DFT results

Crystal & Symmetry & Method & Density of states at the Fermi level [per eV per atom] \\
\hline
BaPdZn$_{3}$ & Pm-3m & r²SCAN & 0.37 \\
InGa$_{2}$Te$_{4}$ & I-42m & r²SCAN+rVV10 & 0.34 \\
LaAu$_{2}$Ga$_{2}$ & I4/mmm & r²SCAN & 0.42 \\
Y$_{2}$MoRu$_{5}$B$_{2}$ & P4/mbm & r²SCAN & 0.52 \\
Zr2CN & P4/mmm & r²SCAN & 0.24 \\
Sc$_{5}$ZrZn$_{4}$ & P4/mmm & r²SCAN & 0.86 \\
HfTiSn & P-62m & r²SCAN & 0.52 \\
ortho-II Ba$_{4}$Y$_{2}$Cu$_{6}$O$_{13}$ & - & r²SCAN & 0.26 \\
U4As3N4 & Amm2 & r²SCAN & 0.51 \\
Sr$_{5}$Pd$_{2}$In & I4/mcm & r²SCAN & 0.32 \\
AgV6O15 & P-1 & r²SCAN+U & 0.091 \\
HfNiSi & Pnma & r²SCAN & 0.12 \\